First-principles data

When tetragonal N4 Pb1 Si2 [#122] is calculated with GFN1-xTB (tight binding), the unit cell volume is 351.0 Å³, the number of formula units Z is 4 and the volume per atom is 12.54 Å³. When triclinic SrInSe₂ (strontium indium selenide) [#1] is calculated with r²SCAN+rVV10, the volume of the unit cell (Z = 2) is 251.6 Å³.